Simulation summary

Calculations on Pd4Ti3 (space group R-3) with r2SCAN yield a cell volume V (hexagonal axes, 42 atoms) of 652.7 Å³. Calculations on Nb3Sr2Cs2O10 (space group I4/mmm) with r2SCAN+rVV10 yield a cell volume V of 512.7 Å³ and a number of formula units Z of 2. Calculations on mercury gallium telluride (space group I-4) with PBE yield a cell volume V (14 atoms) of 471.5 Å³. Calculations on gold with EAM (force field) yield a cell volume V (4 atoms) of 67.92 Å³. With PBEsol, we obtain for ordered In0.5Ga0.5O (space group R3m) a cell volume V (hexagonal axes, 12 atoms) of 191.5 Å³. With PBEsol+D3(BJ), we obtain for HgBeS2 (space group R3m) a cell volume V (hexagonal axes, Z = 3) of 225.0 Å³. Calculations on parsonsite (Pb2UO10P2) with HSE06 yield a cell volume V of 475.8 Å³ and a number of atoms in the cell of 30. With r2SCAN+D3(BJ)-ATM, we obtain for Ga3Li (space group Pm-3m) a cell volume V (Z = 1) of 62.83 Å³. Calculations on Ga3Sc (space group I4/mmm) with r2SCAN yield a cell volume V (16 atoms) of 273.8 Å³ and a volume per atom of 17.11 Å³. Calculations on LaZr35 (space group P-6m2) with PBEsol yield a cell volume V (Z = 1) of 816.1 Å³. Calculations on GaZn2CuO4 (space group Pmn21) with PBEsol yield a cell volume V of 187.8 Å³ and a number of formula units Z of 2. Calculations on PdTa2Si2 (space group Immm) with r2SCAN yield a cell volume V (10 atoms) of 150.0 Å³. Calculations on TaCoGe2 (space group P4/nmm) with SevenNet-0 (machine-learned potential) yield a cell volume V (Z = 2) of 118.9 Å³. With r2SCAN, we obtain for ZnLu2O4 (space group C2/m) a cell volume V of 371.6 Å³ and a number of atoms in the cell of 28. Calculations on platinum monosilicide (space group F-43m) with SevenNet-0 (machine-learned potential) yield a cell volume V (Z = 4) of 162.4 Å³. With r2SCAN+rVV10, we obtain for PtSnO6C (space group P2/m) a cell volume V of 845.3 Å³ and a number of atoms in the cell of 72. Calculations on AgNaIn2Te4 (space group I-42m) with OFR2 yield a cell volume V of 558.8 Å³ and a number of formula units Z of 2. Calculations on Na2BrF (space group P4/mmm) with r2SCAN yield a cell volume V (4 atoms) of 82.18 Å³. Calculations on AlY2Si (space group Amm2) with r2SCAN yield a cell volume V (8 atoms) of 187.7 Å³. Calculations on Si2GeC (space group Cm) with r2SCAN yield a cell volume V (Z = 6) of 358.6 Å³. Calculations on Sn6S5 (space group C2/m) with PBEsol yield a cell volume V of 518.4 Å³ and a number of formula units Z of 2. With rMS-RPBEl, we obtain for Sn3Se (space group Pmm2) a cell volume V of 112.1 Å³, a number of formula units Z of 1 and a volume per atom of 28.03 Å³. Calculations on Pt3Ir (space group Pm-3m) with PET-OMat-S (machine-learned potential) yield a cell volume V (Z = 1) of 61.42 Å³. With r2SCAN, we obtain for RhLiNa2H6 (space group P-3m1) a cell volume V (Z = 1) of 115.2 Å³. Calculations on SnMgAgNaS4 (space group I-4) with PBEsol yield a cell volume V of 389.9 Å³ and a number of formula units Z of 2. Calculations on Mo2HgTe4 (space group P-3m1) with HSE06+D3 yield a cell volume V of 167.3 Å³ and a number of formula units Z of 1. With PBE, we obtain for NaCdGa2 (space group Fm-3m) a cell volume V (16 atoms) of 340.1 Å³. Calculations on HgZnSeTe (space group Pmm2) with r2SCAN yield a cell volume V of 115.0 Å³, a number of formula units Z of 1 and a volume per atom of 28.75 Å³. Calculations on CaAl2Si2-type Cd2BaAs2 (space group P-3m1) with r2SCAN yield a cell volume V (5 atoms) of 138.4 Å³. With r2SCAN+D3, we obtain for OsMg2H6 (space group Fm-3m) a cell volume V (Z = 4) of 287.3 Å³. Calculations on InRh2Ti (space group Fm-3m) with CHGNet 0.3.0 (machine-learned potential) yield a cell volume V (Z = 4) of 255.1 Å³. With MACE-MPA-0 (machine-learned potential), we obtain for Pt4Pd4Si3Ge (space group I4mm) a cell volume V of 372.8 Å³ and a number of formula units Z of 2.